Calculated properties

Rb2SrF4 (Pbca) | r2SCAN | ⟨V_Bader⟩(Rb): 27.9 Å3 | ⟨V_Bader⟩(Sr): 16.8 Å3 | ⟨V_Bader⟩(F): 19.3 Å3
amorphous As44In18S38 | r2SCAN+rVV10 (remark: a learned potential made the glass) | harmonic specific heat at 100 K: 0.231 kJ/(kg K) | harmonic specific heat at 150 K: 0.291 kJ/(kg K) | harmonic specific heat at 200 K: 0.323 kJ/(kg K) | harmonic specific heat at 250 K: 0.341 kJ/(kg K) | harmonic specific heat at 300 K: 0.352 kJ/(kg K) | harmonic specific heat at 400 K: 0.363 kJ/(kg K)
FeGaCl5 (C2/c) | r2SCAN+U+rVV10 | valence-band separation Ev1 − Ev2 within the VBM spin channel: 0.38 eV
tetragonal digallium pentatelluride (I4/m, #87) | AM05 | electron effective mass m*: 0.16 m_0
hexagonal K6Na3AlSb4(0001) slab (P6_3/mmc, #194), terminated by half a layer of K over Sb, from the bulk band edges | r2SCAN+rVV10 | CBM depth below vacuum: 1.5 eV
monoclinic C8H12Br2O4 (P2_1/c, #14), H vacancy | HSE06 | (+1/0) defect level above the top of the valence band: 1.48 eV | (+1/0) defect level below the bottom of the conduction band: 4.20 eV | (0/-1) defect level above the top of the valence band: 3.06 eV | (0/-1) defect level below the bottom of the conduction band: 2.63 eV
cubic TiCo7 (Fm-3m, #225) | r2SCAN | theoretical density: 8.44 g/cm^3 | cohesive energy of the solid: 4.77 eV/atom | DOS(EF): 0.49 per eV per atom
LaRh2Zn5 (Immm) | HSEsol | calculated E_gap: 0.0 eV
triclinic Fe4Ni5Rh2 (P-1, #2) | r2SCAN | net magnetic moment μ: 1.6 Bohr magnetons per atom
MgNiSi (Pnma) | r2SCAN | closest Ni–Si contact distance: 2.31 Å | closest Mg–Ni contact distance: 2.69 Å
orthorhombic La2Ag3Sn6 (Cmcm, #63) | r2SCAN | total DOS at the Fermi energy calculated with SOC: 0.38 per eV per atom
triclinic Sr2TiWO6 (P-1, #2) | HSE06 | max abs(m) in W atomic spheres: 0.72 Bohr magnetons
Ni4GeSi3 (P21/m), at 300 K | r2SCAN | percentage ratio of third-order to harmonic forces under classical thermal sampling: 18 | 4ph percentage of the scattering rate of heat-carrying modes: 3 | coherence contribution to lattice thermal conductivity in percent: 4
zincblende Si0.5Ge0.5, P-vacancy pair (P_{Si}–V_{Si}), ordered alloy structure | HSE06 (remark: P_Si–v_Si(+1) can rearrange into a lower defect; P_Si–v_Si can rearrange into a lower defect) | (+1/0) defect level above the top of the valence band: 0.06 eV | (+1/0) defect level below the bottom of the conduction band: 1.03 eV
3R-tantalum disulphide (R3m, #160) | optB86b-vdW | theoretical density: 7.01 g/cm^3 | energy relative to competing phases: -5 meV per atom | DOS(EF): 0.79 per eV per atom [experiment: TaS2 (trigonal): density 7.1 g/cm³ (powder, pyknometric)]
BaCeN2 (P63/mmc) | r2SCAN | E_form: -1.3 eV/atom
amorphous Hf0.6Mg0.4O1.37N0.15 on 4H-SiC | r2SCAN (remark: a learned potential made the glass) | insulator mass density ρ: 7.410 g/cm^3 | gate dielectric optical permittivity ε_opt: 3.927
orthorhombic Sr2PtCu2 (Immm, #71) | r2SCAN | ρλ along the worst axis: 29.1 ×10⁻¹⁶ Ω m²
trigonal Mg12S23 (P3, #143) | HSE06 | calculated E_gap: 3.5 eV
orthorhombic YRhAl3 (Pnma, #62) | r2SCAN | closest Rh–Al contact distance: 2.40 Å | closest Y–Al contact distance: 3.06 Å
orthorhombic Pd6CuAu2Zn3 (Cmmm, #65) | PBEsol | softest optical mode frequency at q = 0 (negative if unstable): 75.03 cm-1
monoclinic tantalum(V) fluoride (Cc, #9) | r2SCAN+rVV10 | calculated smallest valence-to-conduction band separation at the same k-point: 6.39 eV | calculated fundamental gap including spin–orbit effects: 6.19 eV
monoclinic CuOF (C2/m, #12), cell parameters taken from AgOF | PBEsol | net magnetic moment μ: 0.3 Bohr magnetons per atom
trigonal WMoTe3Se (P3m1, #156) | r2SCAN+rVV10 | valence-band separation Ev1 − Ev2: 0.11 eV
monoclinic Tl2Hg2PdCl8 (C2/m, #12) | r2SCAN and r2SCAN+rVV10 | optical permittivity ε_opt: 4.12 | lattice contribution to the static dielectric constant: 7.94 | index of refraction: 2.03 | birefringence magnitude: 0.176 | reflectance in the transparent region below the gap: 0.116 | αel: 41.3 Å³ per formula unit
orthorhombic Ho2PdO4 (Cmce, #64), neutral O vacancy | r2SCAN (remark: 4f moments left out) | net magnetic moment of the vacancy supercell relative to the pristine supercell: 0.00 Bohr magnetons
hexagonal Zr5Ge3 (P6_3/mcm, #193) | r2SCAN | unit-cell edge length a: 8.078 Å | c: 5.618 Å | theoretical density: 7.050 g/cm^3 | average nearest-neighbor distance: 2.769 Å | distance from zirconium to the closest atom in its first coordination shell: 2.756 Å | distance from Zr to its farthest first-shell neighbor: 3.562 Å [experiment: a = 7.993, c = 5.597 Å (Mn5Si3 type), density 7.29 g/cm³ (Mn5Si3 type, x-ray density)]
TiCr2B4 (Immm) | RPA@r2SCAN | E_form: -0.7 eV/atom
triclinic C10H12N2O8S2 (P-1, #2), at 1.5 GPa | PBEsol+D3 | calculated smallest valence-to-conduction band gap at the same k-point: 3.354 eV
alpha-anhydrous cadmium sulfate | r2SCAN | average frequency weighted by the Cd partial VDOS: 112 cm-1 | average frequency weighted by the S partial VDOS: 679 cm-1 | average frequency weighted by the O partial VDOS: 506 cm-1
monoclinic PbGe (Cm, #8), cell parameters taken from SnGe | r2SCAN | density of states N(E) averaged over approximately EF ± 0.2 eV: 0.282 states/eV per atom
orthorhombic Ca3CrN4 (Pnma, #62), CB electrons | HSE06 + SOC | Seebeck coefficient at 600 K and a carrier concentration of 1e+18 cm⁻³: -662 μV/K | Seebeck coefficient at 600 K and a carrier concentration of 1e+19 cm⁻³: -464 μV/K | Seebeck coefficient at 600 K and a carrier concentration of 1e+20 cm⁻³: -269 μV/K | Seebeck coefficient at 600 K and a carrier concentration of 1e+21 cm⁻³: -105 μV/K